Computed values

HfCrGe [I4/mmm] by r²SCAN -> magnitude of the Cr spin magnetic moment with spin-orbit coupling 3.00 Bohr magnetons